Computed values

CuMgF6 in R-3
functional: r²SCAN
energy above hull: 86 meV/atom
cohesive energy: 3.55 eV/atom
density: 3.71 g/cm³

triclinic NiO12Pu3Tl2 in P-1
functional: r2SCAN+U
energy above hull: 212 meV/atom
density: 7.54 g/cm³

monoclinic C16H14N2OS in P2_1
functional: r2SCAN+rVV10
energy above hull: 255 meV/atom
cohesive energy: 5.04 eV/atom
density: 1.41 g/cm³

triclinic AlBi2BrCl4Se2 in P-1
functional: r2SCAN+rVV10
energy above hull: 0.0 meV/atom
cohesive energy: 3.28 eV/atom
density: 4.94 g/cm³
formation energy with spin-orbit coupling: -1.128 eV/atom

LiGeSbTe3 in P3m1
functional: r2SCAN+rVV10
energy above hull: 34 meV/atom
cohesive energy: 3.00 eV/atom
density: 5.85 g/cm³
formation energy with spin-orbit coupling: -0.330 eV/atom

monoclinic FeSe2Tl in C2/m
functional: r2SCAN+rVV10
energy above hull: 0.0 meV/atom
cohesive energy: 3.63 eV/atom
density: 6.70 g/cm³
formation energy with spin-orbit coupling: -0.427 eV/atom

monoclinic Li2PbPuSe4 in P2/m
functional: r²SCAN
energy above hull: 42 meV/atom
cohesive energy: 3.70 eV/atom
density: 6.58 g/cm³
formation energy with spin-orbit coupling: -1.263 eV/atom

tetragonal AlGaLi2Ni2Ti2 in P-4m2
functional: r²SCAN
energy above hull: 0.0 meV/atom
cohesive energy: 4.02 eV/atom
density: 5.30 g/cm³